First-principles data

r2SCAN+U shifted to the HSE06 gap run on Ra2MnPaO6 (space group I4/mmm) finished: direct absorption edge (α = 1 μm⁻¹) = 3.35 eV, theoretical absorption onset energy minus bandgap = 0.27 eV, direct absorption edge (α = 10 μm⁻¹) = 4.21 eV, α_dir(589 nm) = 0.00 per μm, ideal solar cell efficiency for a 0.5 μm thick absorber with direct absorption only = 1.5 %
r2SCAN+rVV10 run on HgGa4Sb4Te (space group Cm) finished: ECS flatness = 1.062, sphericity of the equilibrium crystal shape = 0.92
r2SCAN meta-GGA run on PbB4O7 (space group Pmn21), at 300 K finished: median mean free path of heat carriers = 12 nm, median phonon group velocity (heat-carrying modes) = 3.0 km s⁻¹, median lifetime of heat-carrying phonons = 3.5 ps
r2SCAN meta-GGA run on Zr2Co3 (space group Cmce) finished: formation energy = -0.19 eV per atom